When cubic Ti6ZnAl in Pm-3 is calculated with PBEsol+DMFT, the γel is 14.632 mJ/(mol K²).
We ran PBEsol+DMFT on trigonal Hf2NbSe3Te3 in P3m1 and found that its γel is 12.105 mJ/(mol K²).
We ran PBEsol+DMFT on orthorhombic Ir2RhAl3 in Cmmm (ε_biax = -2% in the (001) plane) and found that its γel is 5.130 mJ/(mol K²).
When NbCuIn2 in P4/mmm is calculated with PBEsol+DMFT, the γel is 2.644 mJ/(mol K²).
When the (10-10) facet of hexagonal Ti2Cu3Si in P63/mmc (slab thickness = 8.4 Å) is calculated with PBEsol+DMFT, the γel is 37.524 mJ/(mol K²).
When rhombohedral LaNiSi2 in R-3m (in the SrNiSi2 lattice) is calculated with PBEsol+DMFT, the γel is 3.788 mJ/(mol K²).
When rhombohedral IrNi in R-3m is calculated with PBEsol+DMFT, the γel is 10.120 mJ/(mol K²).
We ran PBEsol+DMFT on tetragonal FeIr3 in P4/mmm (ε_biax = +2.25% in the (001) plane) and found that its γel is 16.804 mJ/(mol K²).
We ran PBEsol+DMFT on L21 NbCo2Al and found that its γel is 27.176 mJ/(mol K²).
When the (001) facet of monoclinic RhNi5Cu6 in P2/m (slab thickness = 6.1 Å) is calculated with PBEsol+DMFT, the γel is 180.7 mJ/(mol K²).
When monoclinic molybdenum tetrachloride (MoCl4) in C2/m is calculated with PBEsol+DMFT, the γel is 14.120 mJ/(mol K²).
We ran PBEsol+DMFT on the (11-20) surface of CoAgAl2 in P-3m1 (8.5 Å film) and found that its γel is 19.468 mJ/(mol K²).
When hexagonal CoPtCu6 in P-6m2 is calculated with PBEsol+DMFT, the γel is 60.568 mJ/(mol K²).
When Zr3NbPd8 in C2/m is calculated with PBEsol+DMFT, the γel is 15.70 mJ/(mol K²).
When RuPt5 in C2/m (at 16 GPa) is calculated with PBEsol+DMFT, the γel is 21.018 mJ/(mol K²).
We ran PBEsol+DMFT on tetragonal Ti4Pt5Al in P4/mmm and found that its γel is 24.89 mJ/(mol K²).